vertical CdBr₂/WSi₂N₄ heterostructure of monolayers; HSE06 with r2SCAN's spin-orbit shift; calculated band gap of WSi₂N₄ 2.73 eV; calculated band gap of CdBr₂ 4.38 eV